DFT results

r²SCAN with HSE06's shift gives melt-quenched amorphous 77.3ZrO<sub>2</sub>·19.6HfO<sub>2</sub>·3.1Al<sub>2</sub>O<sub>3</sub> (remark: a learned potential made the glass) a theoretical Tauc-plot optical bandgap of 5.105 eV and a n at 633 nm of 2.188. r²SCAN with HSE06's shift gives melt-quenched amorphous 47.1Ta<sub>2</sub>O<sub>5</sub>·29.4ZrO<sub>2</sub>·23.5TiO<sub>2</sub> (remark: a learned potential made the glass) a theoretical Tauc-plot optical bandgap of 4.568 eV and a n at 633 nm of 2.179. r²SCAN with HSE06's shift predicts that amorphous Si93Al7 oxynitride with 34% N (remark: a learned potential made the glass) has a theoretical Tauc-plot optical bandgap of 5.56 eV and a n at 633 nm of 1.670. r²SCAN with HSE06's shift predicts that melt-quenched amorphous Ge<sub>44</sub>Te<sub>21</sub>Se<sub>35</sub> (remark: a learned potential made the glass; this method failed a lab check: Tauc gap, between like materials) has a theoretical Tauc-plot optical bandgap of 0.687 eV.